Computed values

compound & symmetry & system & functional & remark & result \\
\hline
tetragonal CuFSSr & #129 & Mg replacing Cu (Mg_Cu), under the most favorable growth conditions for the defect & r²SCAN with HSE06 band edges & - & ΔHf (EF = E_VBM + Eg/2) 1.91 eV \\
a-Zn–Sn–In–O (17.4 at.% Zn, 15 at.% Sn, 8.1 at.% In and 59.5 at.% O) & - & - & r²SCAN+rVV10 & a learned potential made the glass & constant-volume specific heat (harmonic approximation, 500 K) 0.471 J/g·K; constant-volume specific heat (harmonic approximation, 600 K) 0.485 J/g·K \\
hexagonal Al3CuSi2Y3 & #189 & - & r2SCAN & - & resistivity ρ at 300 K 36 μΩ-cm \\
V4Mo3Ru2 & P-3m1 & at 8 GPa & r2SCAN & - & volumetric change -2.873 % \\
tetragonal As2Rh4Sr & #136 & - & r2SCAN & - & average Bader volume per Sr atom 16.5 Å^3; average Bader volume per Rh atom 16.8 Å^3; average Bader volume per As atom 16.9 Å^3 \\
Hf2Al & I4/mmm & - & HSE06 & - & volume per atom 20 Å³/atom \\
monoclinic AlB2Ga2P5 & #8 & - & r2SCAN & - & electron band mass 0.35 m_e \\
LiSbF6 & R-3 & interstitial F & r²SCAN with HSE06 band edges & - & (+1/0) level relative to the valence band maximum 1.78 eV; (+1/0) level's depth below the conduction band minimum 5.99 eV; (0/−1) level relative to the valence band maximum 3.57 eV; (0/−1) level's depth below the conduction band minimum 4.19 eV \\